Calculated properties

crystal & symmetry & functional & conventional cell volume (Z = 1) [Å³] \\
\hline
ZrTa3Al2C2 & P3m1 & GGA-PBEsol & 117.8 \\